Calculated properties

We ran r2SCAN on orthorhombic Cu2TaTi (Pmmm) and found that its min. optical phonon freq. at Γ (imag. as negative) is 116.5 cm-1.

We ran r2SCAN on trigonal CN2U2 (P-3m1) and found that its largest site-resolved magnetic moment is 0.89 μB, its μ_0M_s is 0.34 T, its abs(P(EF)) is 100 % and its energy gain of the FM state over the most stable alternative spin configuration is 46 meV per magnetic atom.

We ran HSE06 on trigonal I2MgSb2Te3 (P-3m1) and found that its calculated band gap is 1.06 eV.

We ran r2SCAN on orthorhombic B2Ti2Zn (Cmmm) and found that its mean atomic volume is 11.1 Å³ per atom.